r²SCAN, for the best-conducting or the mean polarisation gives cubic Sc3O4 in Fd-3m, no. 227 an energy of the lowest plasmon for the best-conducting or the mean polarisation of 1.96 eV.
HSE06 + spin-orbit coupling gives YAuTe2 in Amm2 a undoped carriers of each sign (300 K) of 3.3e+21 per cm³, a undoped carriers of each sign (600 K) of 3.3e+21 per cm³ and a undoped carriers of each sign (900 K) of 3.3e+21 per cm³.